First-principles data

| Crystal | Symmetry | Theory | Result |
|---|---|---|---|
| Co5Fe | P4/mmm | r2SCAN | magnetic moment at the Fe site 2.90 Bohr magnetons |
| CrPa4O10 | P-1 | r2SCAN | magnetic moment at the Cr site 3.24 Bohr magnetons |
| Pt4Ni3Sb | I4/mmm | r2SCAN | magnetic moment at the Pt site 0.19 Bohr magnetons |
| Rh2Sc2O7 | Fd-3m | r2SCAN | magnetic moment at the Rh site 0.55 Bohr magnetons |
| Ga2Pd5Ni | Pbam | r2SCAN | magnetic moment at the Ni site 1.01 Bohr magnetons |
| Fe2V4N | Fd-3m | r2SCAN | magnetic moment at the Fe site 2.28 Bohr magnetons |
| Rh9CrMo2 | P4/mmm | r2SCAN | magnetic moment at the Mo site 0.15 Bohr magnetons; magnetic moment at the Cr site 3.01 Bohr magnetons |
| Tc2NiO8 | P-3m1 | r2SCAN+U+rVV10 | magnetic moment at the Ni site 1.71 Bohr magnetons |
| Ga2Cu3CaSb2O12 | Pn-3 | r2SCAN+U | magnetic moment at the Cu site 0.70 Bohr magnetons; magnetic moment at the O site 0.07 Bohr magnetons |
| Cr2Se3 | P-31c | r2SCAN | magnetic moment at the Se site -0.14 Bohr magnetons |
| VPbRbCl6 | P312 | r2SCAN+U+rVV10 | magnetic moment at the V site 1.76 Bohr magnetons |
| Pu3CdTl4O12 | Im-3m | r2SCAN+U | magnetic moment at the Pu site 2.01 Bohr magnetons |
| Pt2CeSrAs2 | P-3m1 | r2SCAN | magnetic moment at the Ce site 0.86 Bohr magnetons |
| Ra2HgF8 | Immm | r2SCAN | magnetic moment at the Hg site 0.12 Bohr magnetons |
| Ni2CuAgF8 | Cmmm | r2SCAN+U | magnetic moment at the Ag site -0.56 Bohr magnetons; magnetic moment at the Cu site -0.83 Bohr magnetons; magnetic moment at the Ni site 1.72 Bohr magnetons |
| GdBa2Cl7 | P21/c | r2SCAN+rVV10 | magnetic moment at the Gd site 6.96 Bohr magnetons |